Formula & Symmetry & Method & Result \\
\hline
BaCd2AgZn & Fmm2 & SOGGA & unit cell volume (Z = 4) 485.5 Å³ \\
trigonal ScNiAgF6 & P-31c & r²SCAN+U & unit cell volume 255.1 Å³; number of atoms in the cell 18 \\
cubic perovskite CaRbF3 & - & r2SCAN & unit cell volume 88.10 Å³; number of atoms in the cell 5; volume per atom 17.62 Å³ \\
cubic BAs & F-43m & CHGNet 0.3.0 (machine-learned potential) & unit cell volume (8 atoms) 113.8 Å³ \\
rhombohedral In6Au2CuPd3 & R-3 & HSE06 & unit cell volume (hexagonal axes, Z = 3) 754.1 Å³ \\
hexagonal perovskite Ta4Ba5O15 & - & MS2 & unit cell volume 342.5 Å³; number of formula units Z 1 \\
tetragonal FeMnSr2O6 & P4/mmm & PBEsol & unit cell volume 109.5 Å³; number of atoms in the cell 10 \\
rhombohedral CuPdO2 & R-3m & r2SCAN & unit cell volume (hexagonal axes, Z = 3) 132.6 Å³ \\
trigonal WZrSe3Te & P3m1 & LDA & unit cell volume (6 atoms) 132.3 Å³ \\
monoclinic GaInAu4Ag2Mg4 & P2/m & PET-OMat-S (machine-learned potential) & unit cell volume 220.4 Å³; number of formula units Z 1; volume per atom 18.37 Å³ \\
orthorhombic RuCr2Nd2Ge5 & Ibam & PBE & unit cell volume (40 atoms) 742.8 Å³; volume per atom 18.57 Å³ \\
CuPt-ordered AlGaAs2 & R3m & SevenNet-0 (machine-learned potential) & unit cell volume (hexagonal axes) 283.7 Å³; number of formula units Z 3 \\
orthorhombic CuKRb2O2 & Pnnm & r2SCAN & unit cell volume (Z = 2) 272.8 Å³ \\
trigonal UAs2O6 & P-3m1 & PBEsol & unit cell volume (Z = 1) 105.4 Å³ \\
Ti3AlGeSi4 & Cmc21 & r2SCAN & unit cell volume 529.2 Å³; number of formula units Z 4; volume per atom 14.70 Å³ \\
cubic SnZnMg & F-43m & PET-OMat-S (machine-learned potential) & unit cell volume 269.8 Å³; number of formula units Z 4; volume per atom 22.48 Å³ \\
monoclinic Bi2YLa5Te4 & C2 & PBEsol & unit cell volume 785.4 Å³; number of formula units Z 2 \\
tetragonal Sn4In2ScY & I4/mmm & r²SCAN+rVV10 & unit cell volume (Z = 2) 388.8 Å³ \\
tetragonal Ti2Hf2AsSb & I4mm & HSE06 & unit cell volume 223.1 Å³; number of formula units Z 2 \\
MnAlI5 & C2/c & r²SCAN+U+rVV10 & unit cell volume (28 atoms) 1122 Å³; volume per atom 40.06 Å³ \\
triclinic InZnAgTe2Se & P1 & PET-OMAD-S (machine-learned potential) & unit cell volume 351.8 Å³; number of atoms in the cell 12 \\
tetragonal Cu3Ba4TlO8 & I4/mmm & r2SCAN & unit cell volume 533.4 Å³; number of atoms in the cell 32; volume per atom 16.67 Å³ \\
CaPdO3 & P6322 & PBEsol & unit cell volume (Z = 2) 133.5 Å³; volume per atom 13.35 Å³ \\
rock-salt SnTe & Fm-3m & PBE & unit cell volume 263.2 Å³; number of formula units Z 4 \\
monoclinic Ti3In2O7 & P2_1/m & rev-vdW-DF2 & unit cell volume (24 atoms) 344.2 Å³ \\
monoclinic IrLaO4 & P2_1/c & MACE-MPA-0 (machine-learned potential) & unit cell volume 326.8 Å³; number of atoms in the cell 24 \\
rhombohedral Ga2InBAs4 & R3m & PBEsol & unit cell volume (hexagonal axes, Z = 3) 519.9 Å³ \\
monoclinic RhMg3La & P2_1/m & r2SCAN & unit cell volume 233.3 Å³; number of atoms in the cell 10; volume per atom 23.33 Å³ \\
cubic TaBiSr2O6 & Fm-3m & SevenNet-l3i5 (machine-learned potential) & unit cell volume 632.8 Å³; number of atoms in the cell 40 \\
hexagonal SnYNa & P6_3/mmc & optB86b-vdW & unit cell volume (6 atoms) 158.2 Å³ \\
hexagonal BiMn2Sb & P-6m2 & r2SCAN & unit cell volume (Z = 1) 92.08 Å³ \\
hexagonal MoN & P6_3/mmc & LDA & unit cell volume 77.77 Å³; number of formula units Z 4 \\